We ran G0W0@r2SCAN on NaCdCl3 (space group R-3) and found that its calculated smallest vertical QP gap minus fundamental QP gap (G₀W₀ without e–h interaction) is 0.08 eV.

We ran G0W0@r2SCAN on YH2Cl (space group R-3m) and found that its calculated smallest vertical QP gap minus fundamental QP gap (G₀W₀ without e–h interaction) is 0.18 eV.

When Al2GeO4(OH)2 (space group C2/c) is calculated with G0W0@r2SCAN, the calculated smallest vertical QP gap minus fundamental QP gap (G₀W₀ without e–h interaction) is 0.00 eV.